First-principles data

According to DFT (r2SCAN), Y3CoGa [C2/m] has a Ga quadrupolar coupling constant C$_{Q}$ (absolute value) of 12.5 MHz and a Ga NQR frequency ν$_{NQR}$ (highest line) of 6.35 MHz. At the DFT (r2SCAN) level, BaCe$_{2}$NiS$_{5}$ [No. 140] shows a formation energy from the elements of -2.0 eV atom⁻¹. At the DFT (r2SCAN) level, NbCo [No. 62] shows a 4d-projected local density of states at the Fermi level per eV per niobium atom of 0.45 and a 3d-projected local density of states at the Fermi level per eV per cobalt atom of 0.28. According to PET-OMat-S (machine-learned potential), BaCd$_{2}$Pd [No. 63] has a lowest optical-branch frequency at the BZ center (negative for an imaginary mode) of 56.26 cm^-1. At the r2SCAN+DMFT at 600 K with a fixed double counting level, Sc3Nb4FeC8 [R-3m] (double counting: fixed, bands: r2scan, kelvin: 600) shows a share of the density of states projected onto magnetic ions at the poorer gap edge in dynamical mean-field theory (0 if there is no gap or a wide band sets it) of 0.00 %. According to r2SCAN+rVV10, CsTlY$_{2}$S$_{4}$ [No. 187] (at 300 kelvin) has a median phonon mean free path for heat conduction of 11 nm, a median group velocity of heat-carrying phonons of 2.2 km s⁻¹ and a median lifetime of heat-carrying phonons of 5.7 ps. At the r2SCAN+rVV10 level, BaCuBr$_{4}$ [No. 119] shows a splitting between the top valence band and the next same-spin band of 0.23 eV. At the DFT (r2SCAN) level, Li$_{4}$SrYb$_{2}$P$_{4}$ [No. 71] shows a resistivity × MFP, worst axis of 678 ×10⁻¹⁶ Ω m² and a transport spin polarization of 67 %. At the DFT (r2SCAN) level, LaNiIn$_{2}$ [No. 63] shows an In 5s electron count per atom (filled states) of 1.1, a centre of gravity of the occupied In 5s states with respect to the Fermi energy of -5.75 eV, an In 5p electron count per atom (filled states) of 2.1 and a centre of gravity of the occupied In 5p states with respect to the Fermi energy of -2.53 eV. According to r2SCAN+rVV10, NaPdH$_{2}$F$_{8}$ [No. 2] has a net magnetic moment μ of 0.1 μ_B/atom. According to r2SCAN+rVV10, C$_{14}$H$_{9}$IN$_{4}$O$_{2}$ [No. 4] has an electron effective mass along the b axis of 8.2 m0 and an electron mass in a direction 5° away from the perpendicular to the b–c plane of 22 m0. According to r2SCAN+rVV10, a Zr (0001)/Rh (111) junction has a work of separation (WoS) of 5.71 J/m2, a minimum distance across the interface d$_{min}$ of 2.48 Å and a ΔΦ (Zr relative to Rh) of -0.93 eV. According to DFT (r2SCAN), Pr$_{2}$Ru$_{2}$O$_{7}$ pyrochlore has an average Bader charge of Pr of 2.23 e, an average Bader charge of Ru of 1.88 e and an average Bader charge of O of -1.18 e. At the DFT (r2SCAN) level, Ca2FeNi3P4 [P-4m2] shows a bulk modulus K of 114 GPa. At the DFT (r2SCAN) level, a self-trapped electron in IrPTe [Pbca] (remark: no self-trapped carrier was found) shows a stabilisation energy of the self-trapped state of 0.00 eV. At the SCAN level, ZrSnS$_{3}$ [No. 62] shows a formation energy from the elements of -1.3 eV atom⁻¹. According to DFT (r2SCAN), Co$_{2}$Rh$_{3}$Ir$_{3}$ [No. 71] has an electric field gradient V$_{zz}$ at Co of 3.12 ×10²¹ V/m², a Co-site field-gradient asymmetry parameter of 0.01, a Co quadrupolar coupling constant C$_{Q}$ (absolute value) of 31.6 MHz and a Co NQR frequency ν$_{NQR}$ (highest line) of 6.78 MHz. At the HSE06+SOC level, electron carriers in HgSnSe [No. 156] shows a S (300 K, doping 1e+18 cm⁻³) of -16 uV/K, a S (300 K, doping 1e+19 cm⁻³) of -17 uV/K, a S (300 K, doping 1e+20 cm⁻³) of -23 uV/K and a S (300 K, doping 1e+21 cm⁻³) of -33 uV/K. At the DFT (r2SCAN) level, Sc4NbRh5 [P4/mmm] shows a theoretical E$_{g}$ of 0.0 eV. According to r2SCAN+rVV10, a cubic C (100)/Sr$_{3}$Sn$_{2}$O$_{7}$ (100) junction has a minimum distance across the interface d$_{min}$ of 1.25 Å. According to DFT (r2SCAN), MgHf$_{2}$Rh$_{2}$ [No. 127] has a bulk modulus K of 143 GPa. According to r2SCAN+U, BaPuCl$_{5}$ [No. 15] has a formation energy from the elements of -2.6 eV atom⁻¹. At the vdW-DF2 level, a neutral oxygen vacancy in Ba$_{5}$Bi$_{3}$O [No. 69] (36-atom simulation cell) shows a DOS within ~0.4 eV of E$_{F}$ of 0.258 states/eV per atom. According to DFT-PBEsol, NaSeO4 [P-1] has a mean atomic volume of 14 Å^3/atom.